DFT results

hexagonal LaRhSn (space group P-62m, no. 189) | r2SCAN | formation energy per atom -0.94 eV atom⁻¹
tetragonal Ta2IrCo2 (space group P4/mbm, no. 127) | PET-OMat-S (machine-learned potential) | formation energy per atom -0.37 eV atom⁻¹
monoclinic CsInTe2 (space group C2/c, no. 15) | PBEsol | formation energy per atom -0.71 eV atom⁻¹
hexagonal PmSe (space group P6_3/mmc, no. 194) | r2SCAN+rVV10 | formation energy per atom -2.04 eV atom⁻¹
rhombohedral Bi2PoTe2 (space group R-3m, no. 166) | r2SCAN+D4 | formation energy per atom -0.21 eV atom⁻¹
monoclinic Sc8BiSb2 (space group C2/m, no. 12) | r2SCAN | formation energy per atom -0.56 eV atom⁻¹
rhombohedral Pu(NO2)3 (space group R3m, no. 160) | r2SCAN | formation energy per atom -0.93 eV atom⁻¹
hexagonal Zn4ScAlO7 (space group P6_3/mmc, no. 194) | r2SCAN | formation energy per atom -2.40 eV atom⁻¹
monoclinic Rb3FeS3 (space group P2_1/c, no. 14) | r2SCAN+rVV10 | formation energy per atom -1.19 eV atom⁻¹
orthorhombic gallium tantalate (space group Imm2, no. 44) | SevenNet-0 (machine-learned potential) | formation energy per atom -2.41 eV atom⁻¹
orthorhombic BeCa2O3 (space group Imm2, no. 44) | mBEEF | formation energy per atom -2.79 eV atom⁻¹
orthorhombic CaLaAgSb2 (space group Cmc2_1, no. 36) | r2SCAN | formation energy per atom -1.00 eV atom⁻¹
Ca2Pd4Zn3 (space group Cmce) | r2SCAN | formation energy per atom -0.66 eV atom⁻¹
Ag3VO4 (space group C2/c) | r2SCAN | formation energy per atom -1.26 eV atom⁻¹
monoclinic Mg2HgZnSeTe3 (space group Cm, no. 8) | r2SCAN | formation energy per atom -0.75 eV atom⁻¹
SrPtZn2Ge (space group Imm2) | r2SCAN | formation energy per atom -0.55 eV atom⁻¹